- La2Pt6BSb (#8): r2SCAN DOS at EF with SOC 0.43 per eV per atom
- Rb2PuZrSe4 (#10): r²SCAN+rVV10 DOS at EF with SOC 0.42 per eV per atom
- ScPt3Zn2 (P4/mmm): r2SCAN DOS at EF with SOC 0.27 per eV per atom, cohesive energy with SOC 4.55 eV atom⁻¹
- Ti11Ir4Zn9 (#65): r2SCAN DOS at EF with SOC 0.45 per eV per atom, cohesive energy with SOC 4.23 eV atom⁻¹
- ScHf4S8 (#166): r2SCAN DOS at EF with SOC 0.31 per eV per atom, cohesive energy with SOC 5.83 eV atom⁻¹
- Sc4Co2Au (#166): r2SCAN DOS at EF with SOC 0.49 per eV per atom
- Nb5W4Mo (#123): r2SCAN DOS at EF with SOC 0.57 per eV per atom
- Ca2BiNiO6 (#11): r²SCAN+U DOS at EF with SOC 0.12 per eV per atom
- SnGeS2 (Pmm2): r2SCAN DOS at EF with SOC 0.02 per eV per atom
- Fe5Pt (#65): r2SCAN DOS at EF with SOC 0.38 per eV per atom, cohesive energy with SOC 4.85 eV atom⁻¹
- Ho4IrIn (F-43m): r2SCAN DOS at EF with SOC 0.54 per eV per atom
- Ca4PtCu3 (#25): r2SCAN DOS at EF with SOC 0.39 per eV per atom, cohesive energy with SOC 3.49 eV atom⁻¹